Computed values

formula & space group & system & method & computed direct gap E$_{g}$,dir [eV] \\
\hline
MgCN$_{2}$ & R-3m & +1.5% shear strain between [11-20] and [1-100] & DFT (PBEsol) & 4.467 \\